DFT results

Within r2SCAN+rVV10 with HSE06 band edges, the 2D heterostructure GeI2/Bi2Te3 is found to have a band offset CBM(top layer) − CBM(bottom layer) of 1.40 eV.

Within r2SCAN+rVV10 with HSE06 band edges, the 2D heterostructure arsenene/MoS2 is found to have a band offset CBM(top layer) − CBM(bottom layer) of 0.565 eV.

GeS on GaSe was studied in r2SCAN+rVV10 with HSE06 band edges, where its band offset CBM(top layer) − CBM(bottom layer) equals 0.278 eV.

WS2 on PtSSe was studied in r2SCAN+rVV10 with HSE06 band edges, where its band offset CBM(top layer) − CBM(bottom layer) equals 0.0917 eV.

Within r2SCAN+rVV10 with HSE06 band edges, the 2D heterostructure Mg(OH)2/arsenene is found to have a band offset CBM(top layer) − CBM(bottom layer) of 2.55 eV.

the 2D heterostructure Mo0.5W0.5S2/ZrSeS was studied in r2SCAN+rVV10 with HSE06 band edges, where its band offset CBM(top layer) − CBM(bottom layer) equals 0.828 eV.

the 2D heterostructure SiH/GeH was studied in r2SCAN+rVV10 with HSE06 band edges, where its band offset CBM(top layer) − CBM(bottom layer) equals 0.509 eV.

the 2D heterostructure Mo0.5W0.5Te2/HfSe2 was studied in r2SCAN+rVV10 with HSE06 band edges, where its band offset CBM(top layer) − CBM(bottom layer) equals 1.03 eV.